| Crystal | Symmetry | Functional | Wavenumber of the most intense Raman band [cm^-1] | Area % of the strongest Raman peak | Raman scattering efficiency S of the strongest mode [×10⁻⁹ per cm per sr] | Raman efficiency (total) [×10⁻⁹ per cm per sr] | Orientationally averaged clamped-ion permittivity |
|---|---|---|---|---|---|---|---|
| La2BaS4 | I-42d | r2SCAN+rVV10 and r2SCAN | 178 | 39 | 410 | 1100 | 6.58 |
| SnAl2Te | I-42d | r2SCAN+rVV10 and r2SCAN | 278 | 53 | 9000 | 17000 | 11.38 |